Calculated properties

## tetragonal silver indium sulfide
PBE+D3 results
formation energy: -0.42 eV per atom

## Ga2AlB2P5 (Cm, No. 8)
PBEsol results
volume: 16.3 Å³ per atom

## Si(100) (Fd-3m) on OsAs2(101) (Pnnm)
r2SCAN+rVV10 with HSE06 band edges results
valence offset (film less substrate): -0.00906 eV
conduction offset (film less substrate): -0.147 eV

## C4H7InO5 (Cmcm, No. 63), (110)-oriented surface, top layer H, then 2 H, C, CH, HO2 and C
r2SCAN+rVV10 results
outer atoms move out from slab middle (H): -0.01 Å